DFT results

At the r²SCAN level, cubic Ce3Sn intermetallic in Pm-3m, #221 shows a 5p-projected electron count per Sn site in the occupied bands of 2.8 and a centre of gravity of the occupied Sn 5p states with respect to the Fermi energy of -2.00 eV. According to r²SCAN, Sc2Cu3Ga4 in Cmce has a 3d-projected electron count per Sc site in the occupied bands of 1.9, a centre of gravity of the occupied Sc 3d states with respect to the Fermi energy of -1.78 eV, a 3d-projected electron count per Cu site in the occupied bands of 9.7, a centre of gravity of the occupied Cu 3d states with respect to the Fermi energy of -3.58 eV, a 4s-projected electron count per Ga site in the occupied bands of 1.2 and a centre of gravity of the occupied Ga 4s states with respect to the Fermi energy of -6.69 eV. According to r²SCAN, Gd3Mg3HgGa2 in P-62m has a 4s-projected electron count per Ga site in the occupied bands of 1.3, a centre of gravity of the occupied Ga 4s states with respect to the Fermi energy of -6.00 eV, a 4p-projected electron count per Ga site in the occupied bands of 2.9 and a centre of gravity of the occupied Ga 4p states with respect to the Fermi energy of -1.43 eV. According to r2SCAN+U, rhombohedral cesium thorium plutonium oxide Cs2ThPu3O12 in R-3, #148 has a 5p-projected electron count per Cs site in the occupied bands of 5.9, an occupied Cs 5p band centre relative to the VBM of -7.39 eV, a 6d-projected electron count per Th site in the occupied bands of 1.3, an occupied Th 6d band centre relative to the VBM of -3.09 eV, a 5f-projected electron count per Th site in the occupied bands of 0.7 and an occupied Th 5f band centre relative to the VBM of -2.00 eV. According to r2SCAN+U, monoclinic FeNaO8Se2 in C2/m, #12 has a 3d-projected electron count per Fe site in the occupied bands of 5.6, an occupied Fe 3d band centre relative to the VBM of -5.80 eV, a 4p-projected electron count per Se site in the occupied bands of 1.4, an occupied Se 4p band centre relative to the VBM of -5.47 eV, a 2p-projected electron count per O site in the occupied bands of 4.9 and an occupied O 2p band centre relative to the VBM of -2.43 eV. At the r²SCAN level, BaGaN in Cm shows a 5p-projected electron count per Ba site in the occupied bands of 6.0, a centre of gravity of the occupied Ba 5p states with respect to the Fermi energy of -13.92 eV, a 4s-projected electron count per Ga site in the occupied bands of 1.1, a centre of gravity of the occupied Ga 4s states with respect to the Fermi energy of -6.37 eV, a 4p-projected electron count per Ga site in the occupied bands of 2.5 and a centre of gravity of the occupied Ga 4p states with respect to the Fermi energy of -1.97 eV. At the r²SCAN level, monoclinic Y4PtBi intermetallic in P2_1/m, #11 shows a 4d-projected electron count per Y site in the occupied bands of 2.0, a centre of gravity of the occupied Y 4d states with respect to the Fermi energy of -1.76 eV, a 5d-projected electron count per Pt site in the occupied bands of 8.9, a centre of gravity of the occupied Pt 5d states with respect to the Fermi energy of -3.79 eV, a 6s-projected electron count per Bi site in the occupied bands of 1.6 and a centre of gravity of the occupied Bi 6s states with respect to the Fermi energy of -11.29 eV. According to r²SCAN, orthorhombic YPdGa4 intermetallic in Cmcm, #63 has a 4p-projected electron count per Ga site in the occupied bands of 2.1 and a centre of gravity of the occupied Ga 4p states with respect to the Fermi energy of -3.65 eV. At the r²SCAN level, orthorhombic rhenium phosphide Re2P in Pnma, #62 shows a 5d-projected electron count per Re site in the occupied bands of 5.9, a centre of gravity of the occupied Re 5d states with respect to the Fermi energy of -3.39 eV, a 3p-projected electron count per P site in the occupied bands of 3.4 and a centre of gravity of the occupied P 3p states with respect to the Fermi energy of -5.80 eV. At the r²SCAN level, rhombohedral SrLa3Pt8 intermetallic in R3m, #160 shows a 5d-projected electron count per La site in the occupied bands of 2.2, a centre of gravity of the occupied La 5d states with respect to the Fermi energy of -3.25 eV, a 4f-projected electron count per La site in the occupied bands of 0.2, a centre of gravity of the occupied La 4f states with respect to the Fermi energy of -2.54 eV, a 5d-projected electron count per Pt site in the occupied bands of 9.0 and a centre of gravity of the occupied Pt 5d states with respect to the Fermi energy of -3.41 eV. At the r2SCAN+rVV10 level, rhombohedral Bi2PbS2Se2 in R-3m, #166 shows a 6s-projected electron count per Pb site in the occupied bands of 1.9, an occupied Pb 6s band centre relative to the VBM of -7.25 eV, a 6p-projected electron count per Pb site in the occupied bands of 1.5, a 6s-projected electron count per Bi site in the occupied bands of 2.0, an occupied Bi 6s band centre relative to the VBM of -10.43 eV and a 6p-projected electron count per Bi site in the occupied bands of 2.3. At the r²SCAN level, NaAlMo2O8 in C2/c shows a 3p-projected electron count per Al site in the occupied bands of 0.6, an occupied Al 3p band centre relative to the VBM of -4.22 eV, a 4d-projected electron count per Mo site in the occupied bands of 3.4, an occupied Mo 4d band centre relative to the VBM of -3.65 eV, a 2p-projected electron count per O site in the occupied bands of 4.8 and an occupied O 2p band centre relative to the VBM of -2.00 eV. At the r²SCAN level, rhombohedral barium bismuth oxide Ba3BiO6 in R-3, #148 shows a 2p-projected electron count per O site in the occupied bands of 5.1 and a centre of gravity of the occupied O 2p states with respect to the Fermi energy of -1.22 eV. According to r²SCAN, cubic Ge2HNi6 in Fm-3m, #225 has a 1s-projected electron count per H site in the occupied bands of 1.2 and a centre of gravity of the occupied H 1s states with respect to the Fermi energy of -8.53 eV. According to r²SCAN, Zr2TiNi4Sb4 in Pm has a 5s-projected electron count per Sb site in the occupied bands of 1.6, a centre of gravity of the occupied Sb 5s states with respect to the Fermi energy of -10.24 eV, a 5p-projected electron count per Sb site in the occupied bands of 3.7 and a centre of gravity of the occupied Sb 5p states with respect to the Fermi energy of -3.80 eV. According to r2SCAN+rVV10, monoclinic C10H8Br2CuI2N2 in C2/c, #15 has a 2p-projected electron count per N site in the occupied bands of 3.6, an occupied N 2p band centre relative to the VBM of -6.00 eV, a 1s-projected electron count per H site in the occupied bands of 0.7, an occupied H 1s band centre relative to the VBM of -6.60 eV, a 3d-projected electron count per Cu site in the occupied bands of 9.4 and an occupied Cu 3d band centre relative to the VBM of -2.61 eV.